Simulation summary

Compound, Symmetry, Method, Result
Ga2AlB2As5, Cm, DFT (r2SCAN), volume of the conventional unit cell 376.9 Å³; number of formula units Z 2
H8NbSb, #65, PBE+D3(BJ), volume of the conventional unit cell (20 atoms) 183.4 Å³
Ag6InZn5, #65, DFT (r2SCAN), volume of the conventional unit cell 390.0 Å³; number of formula units Z 2
otavite (cadmium carbonate), #167, B3LYP, volume of the conventional unit cell (hexagonal axes) 357.9 Å³; number of formula units Z 6
VO, R-3m, rev-vdW-DF2, volume of the conventional unit cell (hexagonal axes) 52.60 Å³; number of atoms in the cell 6
α-titanium aluminum carbide 312, -, DFT-PBEsol, volume of the conventional unit cell 149.4 Å³; number of formula units Z 2; volume per atom 12.45 Å³
Au2In4Pd, #166, DFT-PBEsol, volume of the conventional unit cell (hexagonal axes) 459.9 Å³; number of formula units Z 3
Sr2SeTe, P4/mmm, vdW-DF2, volume of the conventional unit cell 146.6 Å³; number of atoms in the cell 4; volume per atom 36.64 Å³